First-principles data

At the r2SCAN+rVV10 shifted to the HSE06 gap level, KBaAsS4 (P21/m) shows a refractive index at 589 nm at 47° to the c axis of 2.14, an index of refraction at 29° to the a-axis for a wavelength of 589 nm of 2.19 and an index of refraction for b-polarized light (589 nm) of 2.20.
According to DFT (r2SCAN), Cs4AuSe (I4_1/amd, tetragonal) has a cell volume per atom of 52 Å³ per atom.
According to the study of a defect in HSE06 (with r2SCAN's lattice and size correction), In on Ca's site in wollastonite (CaSiO3) (P-1) has a depth of the defect donor level from the conduction band edge (HSE06 hybrid functional) of 2.15 eV, an acceptor transition level of the defect above the valence band maximum (HSE06) of 4.53 eV and a distance of the deepest charge transition level from the closer band edge, calculated with HSE06 of 2.15 eV.
According to DFT (r2SCAN), CrFe4Pd (F-43m, cubic) has a bulk modulus K of 146 GPa.